| compound | space group | functional | result |
|---|---|---|---|
| TiZrCSb | P-6m2 | r2SCAN | mean Bader atomic volume of zirconium 13.7 Å³; mean Bader atomic volume of titanium 9.9 Å³; mean Bader atomic volume of carbon 14.8 Å³; mean Bader atomic volume of antimony 27.4 Å³ |
| ReKBr6 | C2/c | r²SCAN+rVV10 | mean Bader atomic volume of potassium 20.2 Å³; mean Bader atomic volume of rhenium 14.3 Å³; mean Bader atomic volume of bromine 34.7 Å³ |
| TaZr2Y3N6 | C2/m | r2SCAN | mean Bader atomic volume of yttrium 12.8 Å³; mean Bader atomic volume of zirconium 11.5 Å³; mean Bader atomic volume of tantalum 11.6 Å³; mean Bader atomic volume of nitrogen 13.4 Å³ |
| Pd6BAs2 | P21/c | r2SCAN | mean Bader atomic volume of palladium 16.3 Å³; mean Bader atomic volume of boron 6.1 Å³; mean Bader atomic volume of arsenic 15.4 Å³ |
| Al4RhY2Ge2 | I4/mmm | r2SCAN | mean Bader atomic volume of yttrium 16.6 Å³; mean Bader atomic volume of rhodium 37.6 Å³; mean Bader atomic volume of aluminum 9.2 Å³; mean Bader atomic volume of germanium 32.0 Å³ |
| HfLa2CaO6 | R3 | r2SCAN | mean Bader atomic volume of calcium 11.3 Å³; mean Bader atomic volume of lanthanum 19.3 Å³; mean Bader atomic volume of hafnium 10.0 Å³; mean Bader atomic volume of oxygen 14.7 Å³ |
| VNbO4 | P2/c | r²SCAN+U | mean Bader atomic volume of niobium 9.1 Å³; mean Bader atomic volume of vanadium 7.9 Å³; mean Bader atomic volume of oxygen 12.1 Å³ |
| H2I3 | Fdd2 | r²SCAN+rVV10 | mean Bader atomic volume of hydrogen 10.8 Å³; mean Bader atomic volume of iodine 43.0 Å³ |
| rutile CuF2 | P42/mnm | r²SCAN+U | mean Bader atomic volume of copper 8.9 Å³; mean Bader atomic volume of fluorine 12.3 Å³ |
| Ni5Co2La4 | P2/m | r2SCAN | mean Bader atomic volume of lanthanum 21.8 Å³; mean Bader atomic volume of cobalt 17.3 Å³; mean Bader atomic volume of nickel 17.8 Å³ |
| ThCoGe | Cmcm | r2SCAN | mean Bader atomic volume of thorium 22.4 Å³; mean Bader atomic volume of cobalt 16.5 Å³; mean Bader atomic volume of germanium 20.8 Å³ |
| AlInAu3 | P21/m | r2SCAN | mean Bader atomic volume of gold 23.3 Å³; mean Bader atomic volume of indium 18.9 Å³; mean Bader atomic volume of aluminum 6.3 Å³ |
| C17H15ClO3S | P-1 | r²SCAN+rVV10 | mean Bader atomic volume of carbon 10.1 Å³; mean Bader atomic volume of hydrogen 6.4 Å³; mean Bader atomic volume of oxygen 16.9 Å³; mean Bader atomic volume of sulfur 6.7 Å³; mean Bader atomic volume of chlorine 29.9 Å³ |
| GaNi5Sc12 | Immm | r2SCAN | mean Bader atomic volume of scandium 15.0 Å³; mean Bader atomic volume of nickel 25.9 Å³; mean Bader atomic volume of gallium 37.0 Å³ |
| Al2AuPd8 | C2/m | r2SCAN | mean Bader atomic volume of palladium 16.8 Å³; mean Bader atomic volume of gold 17.8 Å³; mean Bader atomic volume of aluminum 5.9 Å³ |
| (H3O)CF3SO3 | P21/c | r²SCAN+rVV10 | mean Bader atomic volume of carbon 3.2 Å³; mean Bader atomic volume of hydrogen 1.3 Å³; mean Bader atomic volume of sulfur 4.8 Å³; mean Bader atomic volume of oxygen 16.9 Å³; mean Bader atomic volume of fluorine 15.0 Å³ |
| CeZnPO | R-3m | r2SCAN | mean Bader atomic volume of cerium 19.0 Å³; mean Bader atomic volume of zinc 13.6 Å³; mean Bader atomic volume of phosphorus 24.8 Å³; mean Bader atomic volume of oxygen 14.4 Å³ |
| C8H7CuF3N4O4S | Cc | r²SCAN+rVV10 | mean Bader atomic volume of fluorine 14.9 Å³ |
| Cs2Ni3S4 | P63/mmc | r²SCAN+rVV10 | mean Bader atomic volume of cesium 37.1 Å³; mean Bader atomic volume of nickel 13.6 Å³; mean Bader atomic volume of sulfur 25.9 Å³ |
| Cs3Lu2Cl9 | R-3c | r²SCAN+rVV10 | mean Bader atomic volume of cesium 37.0 Å³; mean Bader atomic volume of lutetium 13.3 Å³; mean Bader atomic volume of chlorine 32.0 Å³ |
| half-Heusler CuMgSb | - | r2SCAN | mean Bader atomic volume of magnesium 6.4 Å³; mean Bader atomic volume of copper 18.8 Å³; mean Bader atomic volume of antimony 34.0 Å³ |
| InRh3La2Ge4 | P-4m2 | r2SCAN | mean Bader atomic volume of lanthanum 21.5 Å³; mean Bader atomic volume of rhodium 20.7 Å³; mean Bader atomic volume of indium 19.5 Å³; mean Bader atomic volume of germanium 18.0 Å³ |
| Zn6SrBa5 | Cmmm | r2SCAN | mean Bader atomic volume of barium 31.1 Å³; mean Bader atomic volume of strontium 23.1 Å³; mean Bader atomic volume of zinc 36.5 Å³ |
| InMg4Sc3 | Immm | r2SCAN | mean Bader atomic volume of scandium 17.5 Å³; mean Bader atomic volume of magnesium 21.7 Å³; mean Bader atomic volume of indium 42.9 Å³ |
| hexagonal elpasolite AlNaCs2F6 | - | r2SCAN | mean Bader atomic volume of cesium 32.0 Å³; mean Bader atomic volume of sodium 8.1 Å³; mean Bader atomic volume of aluminum 3.0 Å³; mean Bader atomic volume of fluorine 14.7 Å³ |
| AuSrLiS2 | P2/c | r2SCAN | mean Bader atomic volume of lithium 3.9 Å³; mean Bader atomic volume of strontium 19.0 Å³; mean Bader atomic volume of gold 28.5 Å³; mean Bader atomic volume of sulfur 31.2 Å³ |
| ScCu2Ge2 | P4/nmm | r2SCAN | mean Bader atomic volume of scandium 12.1 Å³; mean Bader atomic volume of copper 14.5 Å³; mean Bader atomic volume of germanium 18.9 Å³ |
| Mo5SiB2 | I4/mcm | r2SCAN | mean Bader atomic volume of molybdenum 13.7 Å³; mean Bader atomic volume of silicon 14.1 Å³; mean Bader atomic volume of boron 9.0 Å³ |
| LiSn | P2/m | r2SCAN | mean Bader atomic volume of lithium 3.9 Å³; mean Bader atomic volume of tin 37.2 Å³ |
| ZrTa2N | P4/nmm | r2SCAN | mean Bader atomic volume of zirconium 12.7 Å³; mean Bader atomic volume of tantalum 18.3 Å³; mean Bader atomic volume of nitrogen 12.3 Å³ |
| NiPr2BaO5 | Immm | r²SCAN+U | mean Bader atomic volume of barium 24.3 Å³; mean Bader atomic volume of praseodymium 17.0 Å³; mean Bader atomic volume of nickel 8.9 Å³; mean Bader atomic volume of oxygen 13.9 Å³ |
| IrTl2NaF6 | Fm-3m | r2SCAN | mean Bader atomic volume of sodium 7.5 Å³; mean Bader atomic volume of thallium 26.5 Å³; mean Bader atomic volume of iridium 13.3 Å³; mean Bader atomic volume of fluorine 13.5 Å³ |